Zr2O(PO4)2 (Cmce) / r²SCAN / CV,m at 50 K 27 J/(mol K) / CV,m at 100 K 87 J/(mol K) / CV,m at 200 K 168 J/(mol K) / CV,m at 298 K 214 J/(mol K) / CV,m at 600 K 281 J/(mol K) / CV,m at 1000 K 307 J/(mol K)
cesium hexachlorocerate(IV) (Cs2CeCl6) (P-3m1) / r2SCAN+rVV10 / CV,m at 50 K 117.0 J/(mol K) / CV,m at 100 K 171.9 J/(mol K) / CV,m at 200 K 206.1 J/(mol K) / CV,m at 298 K 216.0 J/(mol K) / CV,m at 600 K 222.3 J/(mol K) / CV,m at 1000 K 224.1 J/(mol K)
vacancy-ordered double perovskite cesium hexachlorotitanate (Cs2TiCl6) / r2SCAN+rVV10 / CV,m at 50 K 91.8 J/(mol K) / CV,m at 100 K 153.0 J/(mol K) / CV,m at 200 K 198.0 J/(mol K) / CV,m at 298 K 211.5 J/(mol K) / CV,m at 600 K 221.4 J/(mol K) / CV,m at 1000 K 223.2 J/(mol K)
ScNaAs2O7 (C2) / r²SCAN / CV,m at 50 K 36 J/(mol K) / CV,m at 100 K 89 J/(mol K) / CV,m at 200 K 162 J/(mol K) / CV,m at 298 K 200 J/(mol K) / CV,m at 600 K 249 J/(mol K) / CV,m at 1000 K 264 J/(mol K)
caesium hydrogen selenate (CsHSeO4) (P21/c) / r²SCAN / CV,m at 50 K 50.4 J/(mol K) / CV,m at 100 K 72.8 J/(mol K) / CV,m at 200 K 100.1 J/(mol K) / CV,m at 298 K 119.0 J/(mol K) / CV,m at 600 K 147.7 J/(mol K) / CV,m at 1000 K 161.0 J/(mol K)
silver aluminum diselenide (AgAlSe2) (P-4m2) / r2SCAN+rVV10 / CV,m at 50 K 37.2 J/(mol K) / CV,m at 100 K 63.2 J/(mol K) / CV,m at 200 K 85.2 J/(mol K) / CV,m at 298 K 92.4 J/(mol K) / CV,m at 600 K 98.0 J/(mol K) / CV,m at 1000 K 99.2 J/(mol K)
Li2Rb2SiO4 (P-1) / r²SCAN / CV,m at 50 K 41.4 J/(mol K) / CV,m at 100 K 80.1 J/(mol K) / CV,m at 200 K 134.1 J/(mol K) / CV,m at 298 K 165.6 J/(mol K) / CV,m at 600 K 204.3 J/(mol K) / CV,m at 1000 K 216.9 J/(mol K)
MnLa4OSe6 (P63mc) / r²SCAN / CV,m at 50 K 122 J/(mol K) / CV,m at 100 K 218 J/(mol K) / CV,m at 200 K 272 J/(mol K) / CV,m at 298 K 286 J/(mol K) / CV,m at 600 K 296 J/(mol K) / CV,m at 1000 K 298 J/(mol K)
Er2Si2O7 (P21/c) / r²SCAN / CV,m at 50 K 31 J/(mol K) / CV,m at 100 K 77 J/(mol K) / CV,m at 200 K 146 J/(mol K) / CV,m at 298 K 187 J/(mol K) / CV,m at 600 K 242 J/(mol K) / CV,m at 1000 K 262 J/(mol K)
CoNiSi (Pnma) / r²SCAN / CV,m at 50 K 8.7 J/(mol K) / CV,m at 100 K 31.5 J/(mol K) / CV,m at 200 K 57.0 J/(mol K) / CV,m at 298 K 65.7 J/(mol K) / CV,m at 600 K 72.3 J/(mol K) / CV,m at 1000 K 73.8 J/(mol K)
Co3FeYB (P6/mmm) / r²SCAN / CV,m at 50 K 25.8 J/(mol K) / CV,m at 100 K 73.2 J/(mol K) / CV,m at 200 K 115.8 J/(mol K) / CV,m at 298 K 131.4 J/(mol K) / CV,m at 600 K 144.6 J/(mol K) / CV,m at 1000 K 147.6 J/(mol K)
VBSe3 (R-3) / r2SCAN+rVV10 / CV,m at 50 K 28.0 J/(mol K) / CV,m at 100 K 65.5 J/(mol K) / CV,m at 200 K 95.5 J/(mol K) / CV,m at 298 K 108.0 J/(mol K) / CV,m at 600 K 119.5 J/(mol K) / CV,m at 1000 K 122.5 J/(mol K)